Computed values

| Compound | Space group | Theory | Result |
|---|---|---|---|
| SrCaMg2Sn2 intermetallic | #156 | r2SCAN | density of states at the Fermi level with spin-orbit coupling 0.08 per eV per atom |
| BaNiSn intermetallic | #62 | r2SCAN | density of states at the Fermi level with spin-orbit coupling 0.68 per eV per atom |
| Ca2RhPtSn4 intermetallic | #38 | r2SCAN | density of states at the Fermi level with spin-orbit coupling 0.35 per eV per atom |
| VMnNiPt intermetallic | #47 | r2SCAN | density of states at the Fermi level with spin-orbit coupling 0.47 per eV per atom; cohesive energy with SOC 4.89 eV atom⁻¹ |
| La3RuPt2 intermetallic | #123 | r2SCAN | density of states at the Fermi level with spin-orbit coupling 0.43 per eV per atom; cohesive energy with SOC 5.45 eV atom⁻¹ |
| Ca2PtAu3Ga4 | P-4m2 | r2SCAN | density of states at the Fermi level with spin-orbit coupling 0.39 per eV per atom |
| La2Ni4Ge3Sb | P-4m2 | r2SCAN | density of states at the Fermi level with spin-orbit coupling 0.59 per eV per atom |
| SrCa4Al5Sn intermetallic | #187 | r2SCAN | density of states at the Fermi level with spin-orbit coupling 0.37 per eV per atom |
| FeCo2Ir9 intermetallic | #123 | r2SCAN | density of states at the Fermi level with spin-orbit coupling 0.84 per eV per atom; cohesive energy with SOC 5.96 eV atom⁻¹ |
| Y2Fe3Ir2B4 (yttrium iron iridium boride) | #69 | r2SCAN | density of states at the Fermi level with spin-orbit coupling 0.15 per eV per atom; cohesive energy with SOC 5.90 eV atom⁻¹ |
| Ca2Ag6Sn | C2/m | r2SCAN | density of states at the Fermi level with spin-orbit coupling 0.29 per eV per atom |
| La6P2TeS3 | #12 | r²SCAN+rVV10 | density of states at the Fermi level with spin-orbit coupling 0.40 per eV per atom |
| MgPtAl3 intermetallic | #11 | r2SCAN | density of states at the Fermi level with spin-orbit coupling 0.36 per eV per atom; cohesive energy with SOC 4.08 eV atom⁻¹ |
| CaSn5 intermetallic | #65 | r2SCAN | density of states at the Fermi level with spin-orbit coupling 0.46 per eV per atom |
| MgRuIr2Ga4 intermetallic | #166 | r2SCAN | density of states at the Fermi level with spin-orbit coupling 0.28 per eV per atom |
| SnSc4SbO | #63 | r2SCAN | density of states at the Fermi level with spin-orbit coupling 0.61 per eV per atom |
| YbNiGa intermetallic | #62 | r2SCAN | density of states at the Fermi level with spin-orbit coupling 1.72 per eV per atom |
| ZrTiCoIr intermetallic | #216 | r2SCAN | density of states at the Fermi level with spin-orbit coupling 0.60 per eV per atom; cohesive energy with SOC 5.96 eV atom⁻¹ |
| Ca3Pt7Al2 | R-3m | r2SCAN | density of states at the Fermi level with spin-orbit coupling 0.40 per eV per atom; cohesive energy with SOC 5.16 eV atom⁻¹ |
| Mn3Pd12Bi intermetallic | #123 | r2SCAN | density of states at the Fermi level with spin-orbit coupling 0.61 per eV per atom |
| Ac3Cu2RuO9 (actinium copper ruthenium oxide) | #12 | r2SCAN | density of states at the Fermi level with spin-orbit coupling 0.17 per eV per atom |
| SrAu5 | F-43m | r2SCAN | density of states at the Fermi level with spin-orbit coupling 0.28 per eV per atom |
| Sr2Pd4SnGe3 (strontium palladium tin germanide) | #115 | r2SCAN | density of states at the Fermi level with spin-orbit coupling 0.46 per eV per atom |
| Sc7Ir2Se2 (scandium iridium selenide) | #44 | r2SCAN | density of states at the Fermi level with spin-orbit coupling 0.51 per eV per atom |
| Sr2Pt2GaAl intermetallic | #72 | r2SCAN | density of states at the Fermi level with spin-orbit coupling 0.57 per eV per atom |
| Hf4FePd15 | P4/mmm | r2SCAN | density of states at the Fermi level with spin-orbit coupling 0.09 per eV per atom |
| TlPb2IrO8 (thallium lead iridium oxide) | #65 | r2SCAN | density of states at the Fermi level with spin-orbit coupling 0.06 per eV per atom |
| ThSc3Ru4 intermetallic | #166 | r2SCAN | density of states at the Fermi level with spin-orbit coupling 0.44 per eV per atom |
| ordered Ta0.8Nb0.2Mo | #123 | r2SCAN | density of states at the Fermi level with spin-orbit coupling 0.57 per eV per atom |
| Ni8Bi8SI | P4 | r2SCAN | density of states at the Fermi level with spin-orbit coupling 0.55 per eV per atom |
| Li3Ag2NpS6 | C2/m | r2SCAN | density of states at the Fermi level with spin-orbit coupling 0.27 per eV per atom |
| Ba3CaSn3 intermetallic | #63 | r2SCAN | density of states at the Fermi level with spin-orbit coupling 0.12 per eV per atom |